Formula; Symmetry; Method; Remark; Result
Y₂Sb; P4/nmm, No. 129; PET-MAD-S 1.6 (machine-learned potential); -; "cell volume V (Z = 2) 171.0 Å³; volume per atom 28.51 Å³"
Pt3S3TeSe2; Cm; PET-OMat-S (machine-learned potential); doubtful: it relaxed to a cell whose proportions differ from the given one's by over 8%; volume of the unit cell (18 atoms) 406.4 Å³
TiMoNi₄; C2/m, No. 12; PET-OMat-S (machine-learned potential); -; "conventional cell volume (Z = 2) 147.4 Å³; volume per atom 12.28 Å³"
bcc In; -; rev-vdW-DF2; -; "conventional cell volume 55.14 Å³; number of atoms in the cell 2"
Zn₂HgSe₂Te; Cm, No. 8; LDA; -; "cell volume 307.2 Å³; number of atoms in the cell 12; volume per atom 25.60 Å³"
PrOBr; P4/nmm, No. 129; r2SCAN+rVV10; -; conventional cell volume (Z = 2) 124.3 Å³
Mg₆InBi₅; P-1, No. 2; PBEsol; -; volume of the unit cell (12 atoms) 322.1 Å³
CuBr; Fm-3m, No. 225; r2SCAN+rVV10; -; volume of the unit cell (Z = 4) 150.2 Å³
Cd₃HgSeTe₃; Cm, No. 8; Stillinger-Weber (force field); -; unit cell volume (16 atoms) 517.6 Å³
La₆IrCu; Amm2, No. 38; r2SCAN; -; unit cell volume (16 atoms) 506.4 Å³
MnSeTe; P3m1, No. 156; r2SCAN+rVV10; -; cell volume (3 atoms) 70.45 Å³
Mn₅Pt₆Cu; Immm, No. 71; r2SCAN; -; cell volume V (Z = 2) 347.5 Å³
SrZrO₃; P4/mbm, No. 127; MACE-MPA-0+D3(BJ) (machine-learned potential); -; volume of the unit cell (10 atoms) 141.7 Å³
IrRhPt₁₀; I4/mmm, No. 139; PBEsol; -; "conventional cell volume 355.7 Å³; number of formula units Z 2"
ScInH₂F₂; R3m, No. 160; vdW-DF-cx; -; cell volume (hexagonal axes, Z = 3) 281.1 Å³
Ru₂SiO₆; Pnma, No. 62; r2SCAN; -; unit-cell volume (Z = 4) 388.8 Å³
Ca3RuO5; P-1; r2SCAN; -; cell volume V (Z = 4) 469.1 Å³
Mg₃SnSe₂Te₂; P4/mmm, No. 123; PET-OMAD-S (machine-learned potential); -; "unit cell volume (8 atoms) 197.5 Å³; volume per atom 24.68 Å³"
TaAu₅; Cmmm, No. 65; MACE-MPA-0 (machine-learned potential); doubtful: it relaxed to a cell whose proportions differ from the given one's by over 8%; "unit-cell volume (Z = 2) 215.5 Å³; volume per atom 17.96 Å³"
Mg₃Zn₂O₅; Immm, No. 71; rigid-ion Morse (force field); -; "unit-cell volume 186.7 Å³; number of atoms in the cell 20; volume per atom 9.335 Å³"
Th₃Ni₃Sb₄; I-43d, No. 220; r2SCAN+rVV10; -; "volume of the unit cell 878.8 Å³; number of formula units Z 4"
CrAs₂; P6₃/mmc, No. 194; r2SCAN; -; "unit-cell volume 103.1 Å³; number of formula units Z 2"
RbVO₂F₂; Amm2, No. 38; r2SCAN; -; "volume of the unit cell 179.2 Å³; number of formula units Z 2; volume per atom 14.93 Å³"
Ti₄MoSb; P-3m1, No. 164; r2SCAN; -; "unit-cell volume 103.4 Å³; number of formula units Z 1"
La3Mg7Sn4; C2/m; r2SCAN; -; "unit cell volume 735.3 Å³; number of atoms in the cell 28; volume per atom 26.26 Å³"
Ti3Ir2AuGa2Al; Amm2; r2SCAN+SOC; -; "unit cell volume (Z = 2) 277.4 Å³; volume per atom 15.41 Å³"
ScPdLiAl; I-4m2; HSE06; -; "unit-cell volume 128.1 Å³; number of formula units Z 2"
Hf₂TaN₂; R-3m, No. 166; HSE06; -; volume of the conventional unit cell (hexagonal axes, Z = 3) 200.1 Å³
Hg4STe3; Cm; PET-OMat-S (machine-learned potential); -; volume of the unit cell (16 atoms) 548.1 Å³
Cd3Zn2STe4; Cm; Stillinger-Weber (force field); -; "unit cell volume 593.6 Å³; number of atoms in the cell 20"
In4SnSe8; R3m; PET-OMAD-S (machine-learned potential); -; "volume of the conventional unit cell (hexagonal axes) 1043 Å³; number of atoms in the cell 39"
GaGe3Si6; I-4m2; PBEsol; -; cell volume V (20 atoms) 421.6 Å³